strained cells' stresses (r2SCAN) gives Pb5Bi4Sn2Te13 [P-1] (temperature: 600, bands: hse06, carriers: electrons, doping: 19) a P-wave modulus (AMSET input) of 54 GPa.
strained cells' stresses (r2SCAN+rVV10) gives chalcopyrite ZnSiSb2 (temperature: 600, bands: hse06, carriers: holes, doping: 19) a P-wave modulus (AMSET input) of 106 GPa.
strained cells' stresses (r2SCAN) gives Hg2ZnS3 (mercury zinc sulfide) [Cmc21] (temperature: 300, bands: hse06, carriers: electrons, doping: 18) a P-wave modulus (AMSET input) of 92 GPa.
strained cells' stresses (r2SCAN) predicts that Cu2CdSiTe2Se2 [C2] (temperature: 600, bands: hse06, carriers: electrons, doping: 19) has a P-wave modulus (AMSET input) of 93 GPa.
strained cells' stresses (r2SCAN+rVV10) gives K2ZrTe3 (potassium zirconium telluride) [P21/c] a P-wave modulus (AMSET input) of 27 GPa.
strained cells' stresses (r2SCAN+rVV10) gives Tl4Si2Te5Se [P21] (temperature: 600, bands: hse06, carriers: electrons, doping: 19) a P-wave modulus (AMSET input) of 32 GPa.
strained cells' stresses (r2SCAN+rVV10) predicts that kesterite Ag2ZnSnTe4 (temperature: 900, bands: hse06, carriers: holes, doping: 19) has a P-wave modulus (AMSET input) of 67 GPa.
strained cells' stresses (r2SCAN+rVV10) gives BiSbTe4 [Cm] (temperature: 600, bands: hse06, carriers: electrons, doping: 19) a P-wave modulus (AMSET input) of 39 GPa.
strained cells' stresses (r2SCAN) gives ZnInAsS [R3m] (temperature: 600, bands: hse06, carriers: holes, doping: 19) a P-wave modulus (AMSET input) of 101 GPa.
strained cells' stresses (r2SCAN) gives Cu2ZnGeSe2S2 [Pmn21] a P-wave modulus (AMSET input) of 119 GPa.
strained cells' stresses (r2SCAN+rVV10) gives InSiTe3 [P-31m] a P-wave modulus (AMSET input) of 49 GPa.
strained cells' stresses (r2SCAN) gives brownmillerite Sr2In2O5 [Ima2] a P-wave modulus (AMSET input) of 172 GPa.